orthorhombic TmVO3
functional: r2SCAN+U
rms displacement at 298 K (Tm, a): 0.058 Å
rms displacement at 298 K (Tm, b): 0.071 Å
rms displacement at 298 K (Tm, c): 0.067 Å
rms displacement at 298 K (V, a): 0.054 Å
rms displacement at 298 K (V, b): 0.057 Å
rms displacement at 298 K (V, c): 0.057 Å

Co2 O8 P2 Sr1 (P-1, #2)
functional: r2SCAN+U
shear modulus: 41.0 GPa
Young's modulus: 106 GPa
Poisson ratio: 0.30
density: 4.26 g/cm³
hydrostatic bulk modulus: 82.5 GPa
universal anisotropy index: 0.71

AmCm3V4O16 (C222, #21)
functional: r2SCAN shifted to the HSE06 gap
refractive index at long wavelengths: 2.02
electronic permittivity: 4.08
refractive index at 589 nm: 2.06
birefringence at long wavelengths: 0.136
birefringence at 589 nm: 0.145
Abbe number: 32

Cu2 Ge1 Te4 (I-42m, #121)
functional: r2SCAN+rVV10
shear modulus: 10.4 GPa
Young's modulus: 28.7 GPa
Poisson ratio: 0.38
density: 6.17 g/cm³
hydrostatic bulk modulus: 38.9 GPa
universal anisotropy index: 1.3

Al1 In1 O3 (Pnma, #62)
functional: r2SCAN
rms displacement at 298 K (O, a): 0.066 Å
rms displacement at 298 K (O, b): 0.070 Å
rms displacement at 298 K (O, c): 0.066 Å

B9 Ca1 N1 (R-3m, #166)
functional: HSE06
theoretical least direct gap: 1.45 eV
theoretical band gap with spin-orbit coupling: 1.45 eV

Au2 Mg1 S4 Sn1 (P-42m, #111)
functional: r2SCAN
volume: 23.4 Å³ per atom

Ir2 Te6 V1 (C2/m, #12)
functional: r2SCAN
log moment slope with log volume: 1.02
hydrostatic bulk modulus: 69.6 GPa

GaAlBAs3 (Cm)
functional: PBEsol
lowest optical phonon at the zone centre (negative if imaginary): 81.33 cm⁻¹

Br1 H1 Pb1 S1 (C2/m, #12)
functional: r2SCAN+rVV10
theoretical least direct gap: 2.66 eV
theoretical band gap with spin-orbit coupling: 2.10 eV

O2 S1 Se1 Sr2 Zn2 (P3m1, #156), N-for-S substitution
functional: DD-RSH-CAM
remark: further charges may be stable
transition level above valence band (0/-1): 1.63 eV
transition level below conduction band (0/-1): 2.37 eV

ordered Ba0.5Ca0.5Fe2O4 (P-31m, #162)
functional: r2SCAN+U
percent change of axes for 1 percent of volume (a): 0.26
percent change of axes for 1 percent of volume (c): 0.48

dioptase (CuSiO3·H2O)
functional: r2SCAN+U
field gradient Vzz (Cu): -16.4 ×10²¹ V/m²
field gradient's asymmetry (Cu): 0.33
quadrupole coupling size (Cu): 87.1 MHz
highest NQR line (Cu): 44.3 MHz
field gradient Vzz (Si): 2.00 ×10²¹ V/m²
field gradient's asymmetry (Si): 0.99

ordered BaAu2In0.5Ga1.5 (P-4m2, #115)
functional: r2SCAN
mean Bader charge (Ba): 1.32 e
mean Bader charge (Au): -1.00 e
mean Bader charge (In): 0.38 e
mean Bader charge (Ga): 0.32 e

Ag1 Co1 I4 (I-4, #82)
functional: r2SCAN+U+rVV10
sizes of spin moments (with spin-orbit coupling, Co): 2.52 μB
net spin moment (with spin-orbit coupling): 2.41 μB per formula unit

Pd8 Sb1 Ti2 (C2/m, #12)
functional: r2SCAN
quadrupole coupling size (Sb): 127 MHz
highest NQR line (Sb): 35.0 MHz